Computed values

formula, space group, functional, result
potassium niobate (KNbO3), Ima2, r2SCAN meta-GGA, conventional cell volume (40 atoms) 622.0 Å³
orthorhombic MgGeN2, Pna21, r2SCAN meta-GGA, conventional cell volume (16 atoms) 187.8 Å³
EuZnAl3, F222, GGA-PBEsol, conventional cell volume (Z = 4) 394.5 Å³; volume per atom 19.72 Å³
YbPdAl, Cmcm, r2SCAN meta-GGA, conventional cell volume (12 atoms) 237.1 Å³; volume per atom 19.76 Å³
Cs5GaBr6, C2/m, r2SCAN+rVV10, conventional cell volume 1051 Å³; number of atoms in the cell 24
TiIr2Al, P4/mmm, RPBE, conventional cell volume (Z = 1) 59.10 Å³
FePdF5, P21/c, r2SCAN meta-GGA, conventional cell volume (28 atoms) 357.6 Å³
InAlBSb3, Pmn21, r2SCAN meta-GGA, conventional cell volume 323.6 Å³; number of formula units Z 2